First-principles data

When CsGaSeTe (space group Fmmm) is calculated with PET-OMAD-S (machine-learned potential), the cell volume (Z = 8) is 1047 Å³. We ran GGA-PBEsol on MgGe2O5 (space group P-1) and found that its conventional cell volume is 162.7 Å³ and its number of formula units Z is 2. When YScO3 (yttrium scandate) (space group R3c) is calculated with MACE-MPA-0 (machine-learned potential), the volume of the conventional unit cell (hexagonal axes) is 396.3 Å³, the number of atoms in the cell is 30 and the volume per atom is 13.21 Å³. When KGaSnSe4 (space group I222) is calculated with GGA-PBEsol, the cell volume V (14 atoms) is 426.4 Å³ and the volume per atom is 30.46 Å³. When Tl5BiTe4 (space group C2/m) is calculated with r²SCAN, the unit cell volume (Z = 2) is 735.2 Å³. When MgIn2Po4 (space group I-42m) is calculated with GGA-PBEsol, the conventional cell volume is 518.0 Å³, the number of formula units Z is 2 and the volume per atom is 37.00 Å³. When Na4LiCo3O8 (space group C2/m) is calculated with r²SCAN+U, the cell volume is 299.5 Å³ and the number of formula units Z is 2. We ran GFN1-xTB (tight binding) on zinc-blende SiGe and found that its volume of the unit cell is 185.1 Å³ and its number of formula units Z is 4. When Ge2N2O (space group Cmc21) is calculated with GGA-PBE, the unit cell volume is 285.7 Å³ and the number of atoms in the cell is 20. When NaLiO8Cl2 (space group Amm2) is calculated with SCAN (remark: doubtful: the cell isn't fully relaxed), the cell volume V (24 atoms) is 289.6 Å³ and the volume per atom is 12.07 Å³. When CaHgZnSi2 (space group I-4m2) is calculated with HISS, the conventional cell volume (10 atoms) is 198.5 Å³. When AlWN3 (space group R-3) is calculated with r²SCAN, the unit cell volume (hexagonal axes) is 307.2 Å³ and the number of formula units Z is 6. When Mn2RhPd (space group Fm-3m) is calculated with r²SCAN, the cell volume (Z = 4) is 232.0 Å³. When V11Mo (space group Immm) is calculated with SOGGA11, the volume of the unit cell (Z = 2) is 344.3 Å³. When BaSnO2 (space group P4mm) is calculated with PET-OMat-S (machine-learned potential), the cell volume is 77.79 Å³ and the number of formula units Z is 1. We ran r²SCAN+rVV10 on Ni8PdCu (space group P4/m) and found that its volume of the unit cell (Z = 1) is 109.6 Å³ and its volume per atom is 10.96 Å³. When Na2Ti6O13 (sodium hexatitanate) (space group C2/m) is calculated with vdW-DF-cx, the cell volume V is 511.6 Å³ and the number of formula units Z is 2. When B5C2 (space group C2) is calculated with r²SCAN+rVV10, the unit cell volume (Z = 4) is 191.2 Å³ and the volume per atom is 6.830 Å³. We ran GGA-PBEsol on AlNi (space group R-3m) and found that its unit cell volume (hexagonal axes, 6 atoms) is 73.22 Å³. When anti-La2O3-type magnesium nitride is calculated with GGA-PBEsol, the volume of the unit cell is 57.54 Å³, the number of atoms in the cell is 5 and the volume per atom is 11.51 Å³. We ran optB86b-vdW on InScN2 (space group I-42d) and found that its volume of the unit cell (16 atoms) is 241.3 Å³ and its volume per atom is 15.08 Å³. We ran PET-OMAD-S (machine-learned potential) on Ti4RuAlN2 (space group P-6m2) and found that its volume of the conventional unit cell is 98.90 Å³ and its number of atoms in the cell is 8. When BaNiIn (space group C2/m) is calculated with r²SCAN, the unit cell volume is 336.5 Å³ and the number of formula units Z is 4. We ran PET-OMat-S (machine-learned potential) on Au5Sn (space group R32) and found that its unit cell volume (hexagonal axes) is 340.1 Å³, its number of formula units Z is 3 and its volume per atom is 18.90 Å³.